When ZrMnCoAl (F-43m) is calculated with PBE, the cell volume V (Z = 4) is 225.3 Å³ and the volume per atom is 14.08 Å³.